Simulation summary

Task: estimate the DFT-r2SCAN result for Ba<sub>4</sub>O<sub>12</sub>Sn<sub>3</sub>Y [Im-3m].
Answer: log moment slope with log volume 0.31 and hydrostatic bulk modulus 143 GPa

Q: What does DFT-r2SCAN give for Co<sub>5</sub>Fe<sub>4</sub> [I4/mmm]?
A: The log moment slope with log volume is 0.35 and the hydrostatic bulk modulus is 201 GPa.

Q: What does DFT-r2SCAN give for TiCrAl6 [P4/mmm]?
A: The log moment slope with log volume is 1.41 and the hydrostatic bulk modulus is 110 GPa.

Q: What does DFT-r2SCAN give for Ti<sub>2</sub>N (dititanium nitride) [R-3m]?
A: The log moment slope with log volume is 1.10 and the hydrostatic bulk modulus is 178 GPa.

Task: estimate the DFT-r2SCAN result for YCrOTe2 [C2/m, no. 12].
Answer: log moment slope with log volume 0.58 and hydrostatic bulk modulus 63.2 GPa

Task: estimate the DFT-r2SCAN result for Al<sub>2</sub>Cu<sub>4</sub>SrZr [P-6m2].
Answer: log moment slope with log volume 0.02 and hydrostatic bulk modulus 72.6 GPa

Q: What does DFT-r2SCAN give for Au<sub>2</sub>GaTi<sub>2</sub> [Cmmm]?
A: The log moment slope with log volume is 1.55 and the hydrostatic bulk modulus is 128 GPa.

Q: What does DFT-r2SCAN give for Fe<sub>3</sub>Pd<sub>2</sub> [P4/mmm]?
A: The log moment slope with log volume is 0.37 and the hydrostatic bulk modulus is 176 GPa.

Q: What does DFT-r2SCAN give for Ta2Co5ZnB2 [P4/mbm]?
A: The log moment slope with log volume is 3.03 and the hydrostatic bulk modulus is 229 GPa.

Task: estimate the DFT-r2SCAN result for IrPt<sub>9</sub>Rh<sub>2</sub> [P4/mmm].
Answer: log moment slope with log volume 19.4 and hydrostatic bulk modulus 274 GPa

Q: What does DFT-r2SCAN give for Cu<sub>4</sub>Ga<sub>2</sub>MgMn [P4/mmm]?
A: The log moment slope with log volume is 0.37 and the hydrostatic bulk modulus is 113 GPa.

Q: What does DFT-r2SCAN give for Co<sub>4</sub>Ga<sub>3</sub>Hf [P4/mmm]?
A: The log moment slope with log volume is 2.14 and the hydrostatic bulk modulus is 167 GPa.

Q: What does DFT-r2SCAN give for V2RhPd2 [I4/mmm]?
A: The log moment slope with log volume is 4.76 and the hydrostatic bulk modulus is 192 GPa.

Q: What does DFT-r2SCAN give for Al<sub>4</sub>Co<sub>5</sub>V [P4/mmm]?
A: The log moment slope with log volume is 2.26 and the hydrostatic bulk modulus is 181 GPa.

Task: estimate the DFT-r2SCAN result for Ge<sub>2</sub>MnZr<sub>6</sub> [P-62m].
Answer: log moment slope with log volume 1.67 and hydrostatic bulk modulus 108 GPa

Task: estimate the DFT-r2SCAN result for B2 TbZn (remark: 4f moments left out).
Answer: log moment slope with log volume -2.71 and hydrostatic bulk modulus 63.6 GPa

Q: What does DFT-r2SCAN give for Co<sub>5</sub>Ga<sub>2</sub>Y<sub>2</sub> [R-3m]?
A: The log moment slope with log volume is 1.28 and the hydrostatic bulk modulus is 121 GPa.

Task: estimate the r2SCAN+U result for Ruddlesden-Popper Cr<sub>2</sub>O<sub>7</sub>Sr<sub>3</sub>.
Answer: log moment slope with log volume 0.61 and hydrostatic bulk modulus 150 GPa

Q: What does DFT-r2SCAN give for CrV4S8 [P63/mmc]?
A: The log moment slope with log volume is 3.96 and the hydrostatic bulk modulus is 64.8 GPa.

Q: What does DFT-r2SCAN give for Al<sub>9</sub>Cr<sub>3</sub>Si [P6<sub>3</sub>/mmc]?
A: The log moment slope with log volume is 5.68 and the hydrostatic bulk modulus is 102 GPa.

Task: estimate the DFT-r2SCAN result for Sc<sub>7</sub>Sn<sub>3</sub> [Immm].
Answer: log moment slope with log volume 0.42 and hydrostatic bulk modulus 72.3 GPa

Task: estimate the DFT-r2SCAN result for CoGa<sub>8</sub>Gd<sub>2</sub> [P4/mmm].
Answer: log moment slope with log volume 0.03 and hydrostatic bulk modulus 84.2 GPa

Q: What does DFT-r2SCAN give for CrNiRh<sub>2</sub> [P4/mmm]?
A: The log moment slope with log volume is 1.70 and the hydrostatic bulk modulus is 204 GPa.

Q: What does DFT-r2SCAN give for Ge<sub>2</sub>Mn<sub>6</sub>Sn<sub>4</sub>Y [P6/mmm]?
A: The log moment slope with log volume is 1.07 and the hydrostatic bulk modulus is 63.8 GPa.